{"formula": "BaAuVTe3", "sg": "P21/m", "xc": "HSE06", "theoretical band-gap energy [eV]": 0.0}
{"formula": "AlPSe2S2", "sg": "P222, no. 16", "xc": "r²SCAN+rVV10", "theoretical band-gap energy [eV]": 1.8}
{"formula": "PbSe2", "sg": "Pa-3, no. 205", "xc": "sX-LDA", "theoretical band-gap energy [eV]": 0.6}
{"formula": "Ag12AuSb3", "sg": "Fmm2, no. 42", "xc": "PBEsol", "theoretical band-gap energy [eV]": 0.0}
{"formula": "ZnAuF6", "sg": "R-3, no. 148", "xc": "HSE06", "theoretical band-gap energy [eV]": 2.1}
{"formula": "C9H8AgN5O3S2", "sg": "P2_1, no. 4", "xc": "HSE06", "theoretical band-gap energy [eV]": 3.9}